Compound; Symmetry; Case; Method; Remark; Result
Ta2YN4; Cmcm; Cu at an interstitial site (Cu_i); r2SCAN; -; "Eb of one added Cu atom -2.48 eV; V(host + one Cu atom) − V(host) 9.1 Å³; M_tot(host cell + one Cu atom) − M_tot(host cell) 0.00 Bohr magnetons"
TlGdW2O8; C2/c; -; HSE06; -; "computed lowest direct bandgap 4.43 eV; computed band gap including spin-orbit coupling 4.28 eV"
Co2CeBa2O6; C2/m; -; r2SCAN+U; -; "abs(CQ) for Co 37.3 MHz; highest NQR transition frequency for Co 7.99 MHz"
PtNi3; Cmcm; -; r2SCAN; -; "modulus of rigidity 69.8 GPa; Young's modulus 189 GPa; lateral contraction ratio ν 0.35; density 12.9 g cm⁻³; bulk modulus 212 GPa; Ranganathan–Ostoja-Starzewski anisotropy index 2.4"
Au5Pt; Cmmm; -; r2SCAN; -; "elastic modulus c44 45.0 GPa; elastic modulus c55 29.6 GPa; elastic modulus c66 33.6 GPa"
GaZnPtMn; I-4m2; -; r2SCAN; -; density of states at the Fermi energy 0.29 per eV per atom
TlK3F4; Amm2; -; r2SCAN shifted to the HSE06 gap; -; "refractive index n along [100] at λ = 589 nm 1.63; index of refraction along b at a wavelength of 589 nm 1.62; n (E ∥ c, λ = 589 nm) 1.62"
Sc4CBi2; I4/mmm; -; r2SCAN; metallic, and in good metals electrons carry most of the heat; "Pugh's ductility index (B/G) 1.82; longitudinal sound velocity 4.40 km/s; transverse sound velocity 2.48 km/s; vm 2.76 km/s; ΘD 294 K; minimum lattice thermal conductivity 0.67 W m⁻¹ K⁻¹"
orthorhombic perovskite ZrCaO3; -; Ca-on-Zr antisite defect (Ca_Zr), in the growth that favours it most; r2SCAN with HSE06 band edges; further charges may be stable; "formation energy at the VBM for charge state 0 4.14 eV; formation energy at the VBM for charge state -1 4.82 eV; formation energy at the VBM for charge state -2 6.13 eV"
Zn4SeS3; P-43m; S vacancy; r2SCAN with HSE06 band edges; -; PL band width W(300 K) for electron capture by the +1 state 0.59 eV
Eu4OCl6; P6_3mc; -; r2SCAN+rVV10; -; "Pugh's ductility index (B/G) 2.64; longitudinal sound velocity 3.55 km/s; transverse sound velocity 1.78 km/s; vm 2.00 km/s; ΘD 205 K; minimum lattice thermal conductivity 0.47 W m⁻¹ K⁻¹"
Al0.8125In0.1875As/In0.4375Ga0.5625As0.8125P0.1875, (001) orientation, at the in-plane lattice constant of GaAs; -; -; HSE06+SOC; -; "Ec(In0.4375Ga0.5625As0.8125P0.1875) - Ec(In0.1875Al0.8125As) -0.429 eV; Ev(In0.1875Al0.8125As) - Ev(In0.4375Ga0.5625As0.8125P0.1875) -0.434 eV; computed energy gap of Al0.8125In0.1875As 1.848 eV; computed energy gap of In0.4375Ga0.5625As0.8125P0.1875 0.985 eV"
Ba2Pt4AuIn3; P-4m2; -; r2SCAN; -; "5p orbital population per Ba atom (occupied states) 6.0; centroid of the occupied Ba 5p PDOS (EF = 0) -13.48 eV; 5d orbital population per Pt atom (occupied states) 9.2; centroid of the occupied Pt 5d PDOS (EF = 0) -2.82 eV; 5d orbital population per Au atom (occupied states) 9.7; centroid of the occupied Au 5d PDOS (EF = 0) -4.11 eV"
RhCoCa2O6; P-1; -; r2SCAN+U; -; "abs(CQ) for Co 144 MHz; highest NQR transition frequency for Co 30.8 MHz; Rh-site Vzz -4.43 ×10²¹ V/m²; Rh quadrupolar asymmetry parameter ηQ 0.20"
TiCuS2; R3m; -; r2SCAN; -; "Cu-site Vzz -4.20 ×10²¹ V/m²; Cu quadrupolar asymmetry parameter ηQ 0.00; abs(CQ) for Cu 22.3 MHz; highest NQR transition frequency for Cu 11.2 MHz; Ti-site Vzz -2.25 ×10²¹ V/m²; Ti quadrupolar asymmetry parameter ηQ 0.00"
Sc8GeAs5; I-4; -; r2SCAN; -; "Ge-site Vzz 4.60 ×10²¹ V/m²; Ge quadrupolar asymmetry parameter ηQ 0.00; abs(CQ) for Ge 21.8 MHz; highest NQR transition frequency for Ge 3.64 MHz"
Sr4AsP2; I-42d; -; r2SCAN+rVV10; metallic, and in good metals electrons carry most of the heat; "Pugh's ductility index (B/G) 1.88; longitudinal sound velocity 4.30 km/s; transverse sound velocity 2.40 km/s; vm 2.67 km/s; ΘD 260 K; minimum lattice thermal conductivity 0.54 W m⁻¹ K⁻¹"
Cl interstitial at the NiGe/Ge interface with NiGe(101) ∥ Ge(111); -; 1.79×10¹⁴ per cm²; r2SCAN; "another sort of site lies lower; the Fermi level reaches a band edge; a lone dopant may differ; an idealized interface; this method failed its lab check"; "electron SBH 0.36 eV; hole Schottky barrier height 0.00 eV"
Ni2Pt9In; P4/mmm; -; r2SCAN+SOC; -; "magnetic anisotropy constant K 0.49 MJ/m³; MCA energy 0.27 meV per magnetic atom"
CrIrTe; Amm2; -; r2SCAN+rVV10; -; DOS(EF) (with SOC) 0.44 per eV per atom
HfZrO4; Pc; Sr on Hf's site next to W on Hf's site, an ordered alloy; r2SCAN; -; "metastable transition level ε(0/+1) measured from the VBM 0.15 eV; metastable transition level ε(-4/-3) measured from the VBM 4.29 eV"
film of KNbO3(010) (Amm2) on SrTiO3(110) (Pm-3m); -; -; r2SCAN+rVV10; -; "work of separation 2.76 J/m2; shortest interfacial contact distance 2.03 Å; dipole-induced potential shift at the interface 0.232 eV"
PbGe4Se3Te2; I4mm; -; MACE-MPA-0 (machine-learned potential); without LO-TO splitting; highest phonon wavenumber at q = 0 (without LO–TO splitting) 199 cm-1
Mo2ZnBa3O9; C2; -; HSE06; -; largest unsigned sphere-projected magnetic moment among molybdenum sites 0.46 Bohr magnetons